{"compound": "AlNi14Mo", "space_group": "P4/mmm", "method": "r2SCAN meta-GGA", "logarithmic volume derivative of the magnetic moment": 1.06, "bulk modulus under hydrostatic loading [GPa]": 222}
{"compound": "La2Fe2GeSi", "space_group": "P4mm", "method": "r2SCAN meta-GGA", "logarithmic volume derivative of the magnetic moment": 0.60, "bulk modulus under hydrostatic loading [GPa]": 65.8}
{"compound": "Cr2GaTe4", "space_group": "Fd-3m", "method": "r²SCAN+rVV10", "logarithmic volume derivative of the magnetic moment": 0.40, "bulk modulus under hydrostatic loading [GPa]": 54.1}
{"compound": "GdMn2Ge2", "space_group": "I4/mmm", "method": "r2SCAN meta-GGA", "logarithmic volume derivative of the magnetic moment": 0.37, "bulk modulus under hydrostatic loading [GPa]": 82.0}